Calculated properties

DFT (PBEsol) predicts that tetragonal CaLiAs (I4/mmm) has a volume of the conventional unit cell (Z = 4) of 254.6 Å³.
r2SCAN+rVV10 gives HoTe (Pm-3m) a volume of the conventional unit cell (Z = 1) of 52.34 Å³ and a volume per atom of 26.17 Å³.
DFT (r2SCAN) gives tetragonal Cu₁₅Au₄Ge (P4/mmm) a volume of the conventional unit cell (Z = 1) of 258.0 Å³.
r2SCAN+SOC predicts that Ta2W3 (I4/mmm) has a volume of the conventional unit cell of 166.1 Å³ and a number of formula units Z of 2.
PBEsol+D3(BJ) gives tetragonal Ba₂MgS₂I₂ (I4/mmm) a volume of the conventional unit cell (14 atoms) of 413.3 Å³.
DFT (r2SCAN) gives tetragonal MgPdSn₄ (I4/mcm) a volume of the conventional unit cell (24 atoms) of 564.5 Å³.
DFT (r2SCAN) predicts that monoclinic Ti₂Nb₂Cr₆CoNi (P2/m) has a volume of the conventional unit cell of 157.9 Å³ and a number of formula units Z of 1.
rev-vdW-DF2 predicts that monoclinic Ti₄Te₅S₃ (Cm) has a volume of the conventional unit cell of 596.2 Å³ and a number of formula units Z of 2.
PET-MAD-S 1.6 (machine-learned potential) predicts that Al2SnGeSe3S (Cm) has a volume of the conventional unit cell of 392.0 Å³ and a number of formula units Z of 2.
DFT (r2SCAN) predicts that orthorhombic Cr₃C₂ (Cmcm) has a volume of the conventional unit cell of 183.0 Å³, a number of formula units Z of 4 and a volume per atom of 9.150 Å³.
MACE-MPA-0 (machine-learned potential) predicts that tetragonal Sc₂ZrPd₃ (P4/mmm) has a volume of the conventional unit cell of 110.4 Å³, a number of atoms in the cell of 6 and a volume per atom of 18.40 Å³.
hybrid DFT (HSE06) gives tetragonal Ti₂Pt₂AlSb (I4̄2d) a volume of the conventional unit cell of 445.4 Å³, a number of atoms in the cell of 24 and a volume per atom of 18.56 Å³.
HSE06+D3 gives KSnSb (P63mc) a volume of the conventional unit cell of 204.9 Å³, a number of atoms in the cell of 6 and a volume per atom of 34.15 Å³.
rVV10 gives orthorhombic Sc₂SeO₅ (Aem2) a volume of the conventional unit cell (64 atoms) of 814.7 Å³.
PET-OMAD-S (machine-learned potential) gives tetragonal ScZr₂Zn (I4̄m2) a volume of the conventional unit cell (Z = 2) of 158.4 Å³.
mBEEF gives cubic Cd₂Y (Fd3̄m) a volume of the conventional unit cell (24 atoms) of 574.7 Å³.
hybrid DFT (HSE06) predicts that trigonal CdBePH (P3m1) has a volume of the conventional unit cell (4 atoms) of 54.00 Å³.
hybrid DFT (HSE06) gives rhombohedral La₂Co₂Si (R3̄m) a volume of the conventional unit cell (hexagonal axes, Z = 3) of 362.4 Å³.
DFT (PBEsol) gives tetragonal Nb₄RuSb₄ (I4/m) a volume of the conventional unit cell of 370.3 Å³ and a number of formula units Z of 2.
DFT (PBEsol) predicts that trigonal HfZrN₂ (P3m1) has a volume of the conventional unit cell (16 atoms) of 185.1 Å³.
DFT (r2SCAN) predicts that cubic Ni₂₇CdSi₂₆ (Pm3̄m) has a volume of the conventional unit cell of 597.8 Å³, a number of atoms in the cell of 54 and a volume per atom of 11.07 Å³.
DFT (PBEsol) gives HfTiO4 (Pmn21) a volume of the conventional unit cell of 152.0 Å³, a number of atoms in the cell of 12 and a volume per atom of 12.66 Å³.
DFT (PBE) gives Pd3Ga (I4/mmm) a volume of the conventional unit cell (Z = 2) of 120.8 Å³.
rVV10 gives monoclinic HfMoPtS₆ (Cm) a volume of the conventional unit cell (Z = 2) of 365.6 Å³.
DFT (r2SCAN) gives orthorhombic Y₆Ru₅In (Cmmm) a volume of the conventional unit cell of 493.0 Å³, a number of atoms in the cell of 24 and a volume per atom of 20.54 Å³.
DFT (PBEsol) predicts that TaNb2Si2 (P4/mbm) has a volume of the conventional unit cell (Z = 2) of 155.3 Å³.
DFT (r2SCAN) predicts that trigonal LiMnTe₂ (P3̄m1) has a volume of the conventional unit cell of 96.04 Å³, a number of atoms in the cell of 4 and a volume per atom of 24.01 Å³.
DFT (r2SCAN) predicts that Rb2SrCdBi2 (P-4m2) has a volume of the conventional unit cell (Z = 1) of 246.5 Å³.
DFT (r2SCAN) gives orthorhombic CeTl (Cmcm) a volume of the conventional unit cell of 475.4 Å³ and a number of formula units Z of 8.
r2SCAN+U predicts that monoclinic Li₂Cu₃(SeO₃)₂(SeO₄)₂ (C2/c) has a volume of the conventional unit cell of 1177 Å³ and a number of atoms in the cell of 92.
r2SCAN+rVV10 gives rock salt LuN a volume of the conventional unit cell (Z = 4) of 105.4 Å³ and a volume per atom of 13.17 Å³.
PET-OMat-S (machine-learned potential) predicts that rhombohedral Ti₃NbC₂N₂ (R3m) has a volume of the conventional unit cell (hexagonal axes, Z = 3) of 246.5 Å³.